Pu2Zn3Pd (R-3m) / DFT-PBEsol (remark: not the ground state) / cell volume (hexagonal axes, Z = 3) 321.1 Å³
GaAlNP (R3m) / DFT (r2SCAN) / cell volume (hexagonal axes, Z = 3) 181.6 Å³
copper tin bromide Cu2SnBr6 (No. 14) / r2SCAN+rVV10 / cell volume (Z = 2) 488.9 Å³
calcium gallium arsenide Ca3Ga2As4 (No. 15) / r2SCAN+SOC / cell volume (Z = 4) 873.8 Å³
K3SbS4 (No. 217) / DFT-PBE / cell volume (Z = 2) 487.0 Å³
Co7Ga intermetallic (No. 139) / DFT (r2SCAN) (remark: doubtful) / cell volume (16 atoms) 179.5 Å³
Rh2CoNiAl4 (P4/mmm) / DFT-PBEsol / cell volume 99.41 Å³ / number of atoms in the cell 8
Al5In2N4As3 (No. 8) / OFR2 / cell volume 448.4 Å³ / number of formula units Z 2
NbVCN (No. 160) / DFT (LDA) / cell volume (hexagonal axes, Z = 3) 115.4 Å³
lithium magnesium nitride Li6Mg3N4 (No. 156) / DFT (r2SCAN) / cell volume 133.8 Å³ / number of formula units Z 1
Ca3Ni5In intermetallic (No. 164) / DFT-PBE / cell volume (Z = 2) 311.4 Å³
BiCu3O8Se2Cl (No. 59) / r2SCAN+rVV10 / cell volume 435.6 Å³ / number of atoms in the cell 30 / volume per atom 14.52 Å³